compound & symmetry & functional & remark & energy of dissociatively adsorbed CO with adjacent fragments, using the r²SCAN functional [eV] \\
\hline
Hf$_{2}$NiAl$_{3}$ (02$\bar{2}$1) surface & R$\bar{3}$m & r2SCAN & on (02−21), C next to Al, Hf and Ni, O to Al and Hf & -4.36 \\